Formula  Symmetry  Case  experiment  Theory  Remark  Result
PbMgCo2F8  P2/m  -  -  r²SCAN+U  -  valence-band separation Ev1 − Ev2 within the VBM spin channel 0.20 eV
a-Fe68Zr14B18  -  -  -  DFT-r2SCAN  a learned potential made the glass  volumetric mass density 7.215 g/cm^3; energy of formation from the elements -0.027 eV atom⁻¹
BaCa2Ag6  P6/mmm  -  -  DFT-r2SCAN  -  density of states at the Fermi level 0.40 per eV per atom
ordered W0.25Mo0.75S0.25Se1.75  P3m1  at 4.5 GPa  -  HSE06+D3(BJ)  -  average volume per atom 17.5 Å³ per atom
amorphous Hf54Si39Al7 oxynitride with 50% N  -  -  -  DFT-r2SCAN  a learned potential made the glass  static relative permittivity 15.5
HfZrCoNi  F-43m  -  -  DFT-r2SCAN  -  ⟨q_Bader⟩(Hf) 1.32 e; ⟨q_Bader⟩(Zr) 1.37 e; ⟨q_Bader⟩(Co) -1.31 e; ⟨q_Bader⟩(Ni) -1.38 e
BaRu2Sb2  I4/mmm  -  -  r²SCAN+rVV10  -  real part ε1 of the complex permittivity for 633 nm light 3.9; ε″(633 nm) 16
CsAgCdTe2  I-4m2  -  -  BLYP  -  me* 0.16 mₑ
LaFe2SnO6  P1  -  -  r²SCAN+U  -  La RMS displacement per axis at 298 K 0.083 Å; Fe RMS displacement per axis at 298 K 0.074 Å; Sn RMS displacement per axis at 298 K 0.063 Å; O RMS displacement per axis at 298 K 0.084 Å
Ca6Bi2P  P2_1/c  -  -  r²SCAN+rVV10  -  shortest Ca–P distance 2.76 Å; shortest Ca–Bi distance 3.20 Å
Eu2AuGe3  Fmmm  (010) slab, terminated by half a plane of Eu over AuGe3  -  DFT-r2SCAN  -  work function Φ 2.24 eV
pyrochlore Lu2Mn2O7  -  -  -  r²SCAN+U  -  ρ_calc 8.04 g/cm^3; E_hull (compound itself excluded from the hull) -66 meV per atom
CsIn2AcBr6  R3  -  -  r²SCAN+rVV10 shifted to the HSE06 gap  -  long-wavelength index of refraction 1.95; high-frequency relative permittivity 3.81; index of refraction at 589 nm 2.04; zero-frequency electronic birefringence Δn(0) 0.022; birefringence (λ = 589 nm) 0.024; Vd 15
BaCoWO6  C2  -  -  r²SCAN+U  -  convex hull distance ΔE_hull 121 meV per atom; ρ_calc 6.16 g/cm^3
Na3CaFeO4  P-1  -  -  r²SCAN+U  -  ρ_calc 3.04 g/cm^3; E_hull (compound itself excluded from the hull) 40 meV per atom
NiMoF6  R-3  -  -  M06-SX  -  magnetic moment per atom 0.00 Bohr magnetons per atom
C6H17NO2P2  P-1  -  -  r²SCAN+rVV10  -  convex hull distance ΔE_hull 69 meV per atom; E_coh 4.09 eV atom⁻¹; ρ_calc 1.42 g/cm^3
Ta5Pt  C2/m  -  -  rVV10  -  electronic DOS in a window of about ±0.2 eV centered on the Fermi energy 0.668 states/eV per atom
Ra2YOsO6  Fm-3m  189Os Mössbauer spectrum  -  DFT-r2SCAN  -  Os Mössbauer isomer shift with respect to the ¹⁸⁹Ir source -0.05 mm/s
C3H14FGe2InN2O7  P-1  -  -  r²SCAN+rVV10  -  second-order elastic constant C45 -0.7 GPa; second-order elastic constant C46 -5.0 GPa; second-order elastic constant C56 3.1 GPa
Sc3ZrTi2Co6  Cmmm  -  -  DFT (LDA)  -  magnetic moment per atom 0.00 Bohr magnetons per atom
ordered AgIn0.75Ga0.25O2  P-3m1  -  -  DFT-PBEsol  -  lowest optical-branch frequency at the BZ center (negative for an imaginary mode) 16.99 cm-1; directionally averaged lattice thermal conductivity κL at 300 K 9.866 W/(m·K); κL (⊥ c, 300 K) 8.578 W/(m·K); lattice thermal conductivity κL along c at 300 K 12.44 W/(m·K); lattice thermal conductivity (κxx + κyy + κzz)/3 at 300 K with one isotope per element 9.915 W/(m·K)
Y5Sn3  P6_3/mcm  -  a = 8.902, c = 6.536 Å (precipitate in Ti alloy)  r²SCANh  -  lattice parameter along the a axis 8.947 Å; lattice constant c 6.593 Å
ordered PbGe0.5Si4.5  P3m1  -  -  DFT-PBEsol  -  average volume per atom 22.8 Å³ per atom
CdZnTe2 (100) [zincblende (110)] deposited on HfGeO4 (112)  -  -  -  r²SCAN+rVV10 with HSE06 band edges  -  valence band offset (CdZnTe2 relative to HfGeO4) 2.52 eV; conduction band offset (CdZnTe2 relative to HfGeO4) -2.20 eV
Y3Pd2In3  P-62m  -  -  DFT-r2SCAN  -  average volume per atom 23.4 Å³ per atom
Nb6IrNi  Pm-3  -  -  rev-vdW-DF2  -  electronic DOS in a window of about ±0.2 eV centered on the Fermi energy 0.809 states/eV per atom
DyMgIn  P-62m  electrons  -  r²SCAN + spin-orbit coupling  The undoped crystal's own electrons and holes change the coefficient by 10 μV/K or more up to 10²¹ per cm³ at 300 K, up to 10²¹ at 600 K and up to 10²¹ at 900 K, and the second set's often at heavier doping and lower temperature too. Those values hang on the overlap, and on giving electrons and holes the same relaxation time. r2SCAN can close a real gap. In the DFT code and without spin-orbit coupling, HSE06 gives these bands no gap  Seebeck coefficient at 300 K and a carrier concentration of 1e+18 cm⁻³ -15 uV/K; Seebeck coefficient at 300 K and a carrier concentration of 1e+19 cm⁻³ -15 uV/K; Seebeck coefficient at 300 K and a carrier concentration of 1e+20 cm⁻³ -15 uV/K; Seebeck coefficient at 300 K and a carrier concentration of 1e+21 cm⁻³ -16 uV/K
BaCu4Al2  I4/mcm  -  -  DFT-r2SCAN  -  spectral position of the reflectivity minimum 420 nm; minimum reflectance of the dip 45 %
Re (10-10) contact on InGaP2 (001) [zincblende (100)]  -  -  -  r²SCAN+rVV10 with HSE06 band edges  this method failed a lab check: a barrier's change between two metals on one substrate  n-SBH 0.75 eV; p-SBH 1.03 eV
Cs2ReO2Cl4  I4/mmm  -  -  DFT-HSE06  -  theoretical bandgap 2.46 eV
Zr6GeTe2  P-62m  -  -  DFT-r2SCAN  -  Vzz(Ge) -8.66 ×10²¹ V/m²; EFG asymmetry parameter η at the Ge site 0.00; magnitude of the Ge quadrupole coupling constant 41.1 MHz; highest pure quadrupole resonance frequency of germanium 6.84 MHz; Vzz(Te) -0.72 ×10²¹ V/m²; EFG asymmetry parameter η at the Te site 0.00